Calculated properties

r2SCAN with HSE06 band edges gives F on S's site in Cu2Al2TeS3 [C2] (site 4c at 0.25 0.28 0.74) a (+1/−1) CTL above the VBM of 1.83 eV and a (+1/−1) CTL below the CBM of 0.55 eV.

HSE06 predicts that substitutional Mg on the Sc site in zircon ScVO4 has a (+1/−1) CTL above the VBM of 1.07 eV and a (+1/−1) CTL below the CBM of 3.17 eV.

PBE0 gives a pair made of Cu in an interstitial position and substitutional Zr on the Si site in α-quartz SiO2 [P3_221] (remark: the host may rearrange around Zr_Si–Cu_i(-1)) a (+1/−1) CTL above the VBM of 5.96 eV.

HSE06 gives H in an interstitial position in As1 Cs1 Se2 [Pbca] a (+1/−1) CTL above the VBM of 0.99 eV and a (+1/−1) CTL below the CBM of 1.01 eV.